Computed values

| Formula | Symmetry | Method | Result |
|---|---|---|---|
| Cl6 K3 Sc1 | Fm-3m | r²SCAN | conventional cell volume (Z = 4) 1252 Å³; volume per atom 31.31 Å³ |
| Sc2IO6 | P42/mnm | r²SCAN | volume of the conventional unit cell (Z = 2) 219.1 Å³ |